Simulation summary

Within r²SCAN, Y2NiSb (Pnma) is found to have an average net Bader charge per Y atom of 1.53 e, an average net Bader charge per Ni atom of -1.23 e and an average net Bader charge per Sb atom of -1.83 e.

CuZnSc4Mg4 (Cmmm) was studied in GGA-PBEsol (remark: doubtful: it relaxed to a cell whose proportions differ from the given one's by over 8%), where its isotropic aggregate VP equals 5.293 km/s, its shear sound speed (polycrystalline) equals 2.916 km/s and its Debye temperature from elastic constants equals 353.0 K.

Sn2Pb3S3Se2 (R3m) was studied in PET-MAD-S 1.6 (machine-learned potential), where its bulk modulus equals 52 GPa.

Ta3C (R-3m) was studied in r²SCAN, where its n(Ta 5d) per atom summed over filled states equals 3.9, its occupied Ta 5d band centre relative to EF equals -2.58 eV, its n(C 2p) per atom summed over filled states equals 3.3 and its occupied C 2p band centre relative to EF equals -4.87 eV.

Zr3Ta3SiAs2 (P-62m) was studied in SevenNet-0 (machine-learned potential), where its softest optical mode frequency at q = 0 (negative if unstable) equals 85.93 1/cm.

Within r²SCAN, Al6Ba5 (P-6m2) is found to have an elastic tensor component C11 of 54.6 GPa, an elastic tensor component C12 of 12.8 GPa, an elastic tensor component C13 of 16.9 GPa, an elastic tensor component C33 of 55.1 GPa and an elastic tensor component C44 of 14.7 GPa.

Within r²SCAN, AlZn2Pt4La (R-3m) is found to have a n(Zn 3d) per atom summed over filled states of 10, an occupied Zn 3d band centre relative to EF of -7.25 eV, a n(Al 3p) per atom summed over filled states of 2.3 and an occupied Al 3p band centre relative to EF of -5.02 eV.

Within r²SCAN+U, HfCrNaO4 (Imma) is found to have a n(Cr 3d) per atom summed over filled states of 4.1, a chromium 3d band centre (filled states only, valence band top at zero) of -2.06 eV, a n(Hf 5d) per atom summed over filled states of 1.7, a hafnium 5d band centre (filled states only, valence band top at zero) of -4.12 eV, a n(O 2p) per atom summed over filled states of 5.0 and an oxygen 2p band centre (filled states only, valence band top at zero) of -3.07 eV.

TlFe(CO3)2 (R-3) was studied in HSE, where its maximum absolute local magnetic moment on Fe (atomic-sphere integration) equals 4.10 Bohr magnetons.

the CaSi/Ga2AsSb (001) metal-semiconductor junction was studied in r²SCAN with HSE06 band edges (remark: this method failed a lab check: a barrier's change between two contacts on one III–V crystal; this method failed a lab check: a barrier's change between two nitrides or other such compounds on Si or Ge), where its electron injection barrier equals -0.13 eV and its hole injection barrier equals 0.55 eV.

Within HSE, TaRbH2Cl8 (P-1) is found to have a calculated bandgap energy of 4.0 eV.

Within r²SCAN, InAg2Y (P6_3/mmc) is found to have a reflectance at a wavelength of 450 nm of 45 %, a reflectance at a wavelength of 550 nm of 48 %, a reflectance at a wavelength of 633 nm of 44 % and a reflectance at a wavelength of 650 nm of 43 %.

Within r²SCAN, PdMgLa2O6 (R-3) is found to have an rms vibrational amplitude of lanthanum along a single axis at T = 298 K of 0.080 angstrom, an rms vibrational amplitude of magnesium along a single axis at T = 298 K of 0.071 angstrom, an rms vibrational amplitude of palladium along a single axis at T = 298 K of 0.056 angstrom and an rms vibrational amplitude of oxygen along a single axis at T = 298 K of 0.100 angstrom.

Within r²SCAN, RuZr6O (P-1) is found to have a heat of formation of -0.9 eV/atom.

Within GGA-PBEsol, GaIn3AsN2Sb (Cm) is found to have an electronic DOS in a window of about ±0.4 eV centered on the Fermi energy of 0.172 states/eV per atom.

Mn2RbCs2F7 (I4/mmm) was studied in r²SCAN+U, where its rms vibrational amplitude of cesium along a single axis at T = 0 K equals 0.044 angstrom, its rms vibrational amplitude of rubidium along a single axis at T = 0 K equals 0.050 angstrom, its rms vibrational amplitude of manganese along a single axis at T = 0 K equals 0.044 angstrom and its rms vibrational amplitude of fluorine along a single axis at T = 0 K equals 0.070 angstrom.